Simulation summary

CoAl(110) on ZrC(001) (rock salt structure) by r²SCAN+rVV10 => interfacial cleavage energy 2.61 J m⁻², min(W_sep, 2γ_metal) 2.61 J m⁻², contact angle θ 91 °, interfacial distance 2.11 Å
orthorhombic Cu2Ni intermetallic (space group #63) by r²SCAN => ρ(300 K) 3 μΩ-cm
rhombohedral strontium bismuth oxide (Sr3BiO6) (space group #148) by r²SCAN => total magnetic moment per atom 0.1 μB per atom
orthorhombic magnesium silver nitride (Mg2AgN) (space group #63) by r²SCAN => Ag-site V_zz -2.42 ×10²¹ V/m², electric field gradient asymmetry η at the silver nucleus 0.73, N-site V_zz -2.59 ×10²¹ V/m², electric field gradient asymmetry η at the nitrogen nucleus 0.46, magnitude of e²qQ/h at the N site 1.28 MHz, highest NQR transition frequency for N 1.11 MHz
orthorhombic GaSCl (space group #31), absolute temperature 600 K by r²SCAN+rVV10 => percentage ratio of third-order to harmonic forces under classical thermal sampling 25, percentage share of four-phonon interactions in the scattering of heat-conducting phonons 34, percent of lattice heat conduction due to interband phonon tunneling 8
tetragonal Sc3Cu2Cd intermetallic (space group #123) by r²SCAN => hyperbolic window width 0.00 eV, interband ε_2 averaged over 800–2500 nm 17
tetragonal MgGeP2 (space group #122), neutral vacancy on the germanium sublattice (V_Ge), Ge-rich limit by r²SCAN (remark: ends as P on Ge's site beside a vacancy of P) => change in total magnetic moment 0.0 μB
triclinic C18H36B20Cu2 (space group #2) by r²SCAN+rVV10 => Cu-site V_zz -11.2 ×10²¹ V/m², electric field gradient asymmetry η at the copper nucleus 0.14, magnitude of e²qQ/h at the Cu site 59.3 MHz, highest NQR transition frequency for Cu 29.8 MHz
orthorhombic gadolinium cobalt iridium boride (Gd2CoIrB4) (space group #31), (011) face by r²SCAN+rVV10 => surface energy γ 2.0 J m⁻²
monoclinic Na2Ca3Si3O10 (space group #15) by r²SCAN => minimum Si–O interatomic distance 1.61 Å, minimum Ca–O interatomic distance 2.30 Å, minimum Na–O interatomic distance 2.32 Å
Li3Ni4SbO8 (space group C2/m) by r²SCAN+U => effective mass of electrons 0.49 m₀
ZnTe (space group F-43m), +1.5% shear strain between [001] and [110] by r²SCAN => E_strained − E_unstrained 0.700 meV per atom, τ 0.505 GPa
Sr2LaIrO6 (space group R-3) by r²SCAN => occupation n_2p per O atom 5.0, centre of gravity of the occupied O 2p states with respect to the Fermi energy -3.39 eV
monoclinic platinum gallium silicide (Pt8Ga2Si) (space group #12) by r²SCAN => plasma energy 3.43 eV, rms Fermi velocity ⟨v_F²⟩^(1/2) 4.16 ×10⁵ m/s, electrical resistivity times electron MFP 19.3 ×10⁻¹⁶ Ω m², minimum plasma frequency 2.48 eV, maximum Drude plasma frequency 3.96 eV, ρλ product along the best axis 15.4 ×10⁻¹⁶ Ω m²
rhombohedral Sc3NbNi8 intermetallic (space group #160) by r²SCAN => real part of the dielectric function at 633 nm -17, imaginary part of the dielectric function at 633 nm 24
CaAu2As2 (space group I4/mmm) by r²SCAN => calculated band gap E_g 0.0 eV
tetragonal TbMn4Al8 intermetallic (space group #139) by r²SCAN (remark: 4f moments left out) => volume scaling exponent of the magnetic moment 1.43, bulk modulus B 95.8 GPa
triclinic Cu2ZnGeTe3Se (space group #1), ordering with P1 symmetry, 42% of pairs unlike by SevenNet-l3i5 (machine-learned potential) => polycrystalline transverse sound velocity 1.816 km s⁻¹, Debye temperature from elastic constants 203.4 K
monoclinic Hg4GeS6 (space group #9) by r²SCAN+rVV10 => formation energy -0.3 eV/atom
rhombohedral beryllium magnesium zinc telluride (BeMg2Zn2Te5) (space group #160), [1-100] axis strained uniaxially by -1.2% by r²SCAN => lowest zone-center optical phonon frequency (negative if imaginary) 27.82 cm⁻¹, average electronic part of the relative permittivity 6.408, static refractive index n(0) averaged over directions 2.531
P4/mmm NbIr(110) on Fm-3m HfN(100) by r²SCAN+rVV10 => work of separation (WoS) 3.37 J m⁻², minimum interfacial distance 2.19 Å, work function of the film minus that of the substrate 2.54 eV
monoclinic Y2Pd2Ga3 intermetallic (space group #12) by r²SCAN => Y-site V_zz -2.56 ×10²¹ V/m², electric field gradient asymmetry η at the yttrium nucleus 0.82, Pd-site V_zz -4.65 ×10²¹ V/m², electric field gradient asymmetry η at the palladium nucleus 0.99, magnitude of e²qQ/h at the Pd site 74.2 MHz, highest NQR transition frequency for Pd 19.7 MHz
tetragonal La2Mg2Ru intermetallic (space group #139) by r²SCAN => colour parameter L* 82, a* -1, b* 3, CIE 1976 a,b chroma 3
tetragonal Cs5Hg19 intermetallic (space group #87) by r²SCAN => mean net atomic charge of Cs from Bader analysis 0.75 e, mean net atomic charge of Hg from Bader analysis -0.20 e
α-Al2O3 (space group R-3c), La on Al's site next to Zn on Al's site by r²SCAN (remark: the host may rearrange around La_Al–Zn_Al(+2)) => binding energy E_b for La_Al[+] + Zn_Al[+] ⇌ (La_Al–Zn_Al)[2+] (positive means attraction) 0.00 eV
Hf3V8In (space group R3m) by r²SCAN => volume scaling exponent of the magnetic moment 4.11, bulk modulus B 112 GPa
tetragonal sodium yttrium zinc fluoride (NaYZn2F8) (space group #97) by HSE => calculated E_g^dir 7.39 eV
triclinic lithium silver osmium chloride (Li2AgOsCl8) (space group #2) by r²SCAN+rVV10 => hull distance 42 meV per atom, cohesive energy 3.26 eV/atom, ρ 3.67 g/cc, formation energy with SOC -1.139 eV/atom
tetragonal ordered Hg0.25Cd0.75Te (space group #121), lithium dopant on a mercury site (Li_Hg) by HSE => acceptor ionization energy (0/-) 0.04 eV, charge-state transition level (0/-) under the CBM 1.11 eV
tetragonal YSeF (space group #129), neutral vacancy on the selenium sublattice (V_Se), 24 atoms/cell by HSE => calculated largest gap near E_F 1.785 eV, calculated energy gap between occupied and unoccupied states 0.000 eV
orthorhombic yttrium tin sulfide (Y4SnS2) (space group #63) by r²SCAN+rVV10 => real part of the dielectric function at 633 nm 3.9, imaginary part of the dielectric function at 633 nm 11
Mn2Zr3Se8 (space group C2/m) by r²SCAN+rVV10 => 11 component of the elastic stiffness tensor in Voigt notation 72.5 GPa, 12 component of the elastic stiffness tensor in Voigt notation 25.2 GPa, 13 component of the elastic stiffness tensor in Voigt notation 23.8 GPa, 22 component of the elastic stiffness tensor in Voigt notation 93.2 GPa, 23 component of the elastic stiffness tensor in Voigt notation 25.4 GPa, 33 component of the elastic stiffness tensor in Voigt notation 79.9 GPa